DFT results

Fe5Ga intermetallic [C2/m, no. 12] by r2SCAN => average Bader volume per Fe atom 11.8 Å^3, average Bader volume per Ga atom 12.9 Å^3